Simulation summary

We ran GAM on CGe [#136] (on the lattice of SiC) and found that its lowest optical phonon frequency at Γ (imaginary shown as negative) is -115.3 1/cm.